crystal; space group; method; calculated density [g/cm³]; energy relative to competing phases [meV atom⁻¹]; cohesive energy of the solid [eV atom⁻¹]
hafnium germanate (HfGeO4); I41/amd, #141; r²SCAN; 7.52; 24; 6.40